We ran r2SCAN+U on Mo₂Si₄O₇(PO₄)₄ (No. 2) and found that its elastic constant C24 is 11.3 GPa, its elastic constant C25 is -1.9 GPa, its elastic constant C26 is -0.1 GPa, its elastic constant C34 is 11.7 GPa, its elastic constant C35 is -6.4 GPa and its elastic constant C36 is -7.1 GPa. When Bi₃Sb₂Te₂ (No. 12) is calculated with r2SCAN+rVV10, from the Fermi surface, the mean free-carrier plasma frequency ωpl is 2.79 eV. When Sr3GaHO4 (I4/mcm) is calculated with r2SCAN, the calculated Eg is 4.96 eV. We ran r2SCAN on Ba₂In₃Ga₄Ge (No. 115) and found that its Ge 4p PDOS per atom integrated over occupied states is 2.7 and its barycentre of the filled part of the Ge 4p band referenced to the Fermi energy is -2.97 eV.